Computed values

DFT (r2SCAN) run on Rb2SrCr3H12 in R-3m finished: formation energy relative to the convex hull = 24 meV per atom, cohesive energy (E_coh) = 2.57 eV per atom, total density of states (TDOS) at E_F = 0.07 per eV per atom, band value of the electronic specific heat coefficient = 2.9 mJ/(mol K²), density = 3.10 g/cm3
DFT (r2SCAN) run on VCoIrAl in F-43m finished: formation energy relative to the convex hull = 0.0 meV per atom, cohesive energy (E_coh) = 5.70 eV per atom, total density of states (TDOS) at E_F = 0.25 per eV per atom, band value of the electronic specific heat coefficient = 2.36 mJ/(mol K²), density = 10.56 g/cm3, formation energy per atom including spin-orbit coupling = -0.665 eV per atom
r2SCAN+rVV10 run on Rb2RuCl5 in P4/mmm finished: formation energy relative to the convex hull = 56 meV per atom, cohesive energy (E_coh) = 3.43 eV per atom, total density of states (TDOS) at E_F = 0.38 per eV per atom, band value of the electronic specific heat coefficient = 7.20 mJ/(mol K²), density = 3.23 g/cm3
DFT (r2SCAN) run on Cr4Ni in Fmmm finished: formation energy relative to the convex hull = 57 meV per atom, cohesive energy (E_coh) = 3.66 eV per atom, total density of states (TDOS) at E_F = 0.56 per eV per atom, band value of the electronic specific heat coefficient = 6.60 mJ/(mol K²), density = 7.11 g/cm3